{"formula": "NASICON-type NaTi2(AsO4)3", "xc": "DFT (r2SCAN)", "unit cell volume (hexagonal axes, Z = 6) [Å³]": 1517}